First-principles data

When CoCu7 (space group Fm-3m, #225) is calculated with r2SCAN meta-GGA (remark: not the ground state; doubtful), the unit cell volume (32 atoms) is 370.5 Å³.